Simulation summary

r2SCAN meta-GGA run on intermetallic OsIr3Al4 [Im-3m] finished: E_f = -0.95 eV/atom
r2SCAN+rVV10 run on Cs2TiO2F2 [Fmm2] finished: E_f = -3.08 eV/atom
r2SCAN meta-GGA run on CrWO3(OH)3 [R3] finished: E_f = -1.80 eV/atom
r2SCAN meta-GGA run on sodium cobalt oxide (Na4CoO4) [P212121] finished: E_f = -1.48 eV/atom
r2SCAN meta-GGA run on gadolinium manganese boride (GdMn2B6) [Immm] finished: E_f = -0.56 eV/atom
r2SCAN meta-GGA run on CsOCN [P4mm] finished: E_f = -1.07 eV/atom
GGA-PBEsol run on intermetallic Mg2PdGa [P63/mmc] finished: E_f = -0.50 eV/atom
r2SCANh run on LiBiW2O8 [P2/c] finished: E_f = -2.14 eV/atom
r2SCAN+rVV10 run on Be2(SCN)2S [P-3m1] finished: E_f = -0.15 eV/atom
r2SCAN meta-GGA run on intermetallic La2Au2In [P4/mbm] finished: E_f = -0.90 eV/atom
r2SCAN+D4 run on antiperovskite Li3HS finished: E_f = -1.05 eV/atom
r2SCAN meta-GGA run on intermetallic YZrPt4 [Amm2] finished: E_f = -1.09 eV/atom
r2SCAN meta-GGA run on strontium platinum hydride (Sr2PtH6) [Fm-3m] finished: E_f = -0.53 eV/atom
HSE06 hybrid DFT run on calcite-type magnesium carbonate finished: E_f = -2.12 eV/atom [observed: formation enthalpy -1095.8 kJ/mol, or -2.2714 eV/atom (magnesite, 298.15 K)]
r2SCAN meta-GGA run on CaFeO(BO3) [Ama2] finished: E_f = -2.52 eV/atom
r2SCAN+rVV10 run on tetragonal Mn2RhSn [I-4m2] finished: E_f = -0.37 eV/atom